Computed values

1. Rb$_4$Ta$_3$SbO$_{12}$ [#6]: DFT-r2SCAN signed distance to the hull of all other phases (positive above) 40 meV atom⁻¹
2. NbAs$_7$O$_{13}$ [#160]: r2SCAN+D4 signed distance to the hull of all other phases (positive above) 53 meV atom⁻¹